{"compound": "SrCaAu2As2", "space_group": "Imm2", "method": "DFT (LDA)", "remark": "doubtful: it includes the strain energy of another functional's geometry", "E_mix (ref. SrAuAs and CaAuAs, both P63/mmc) [meV/atom]": 8.948}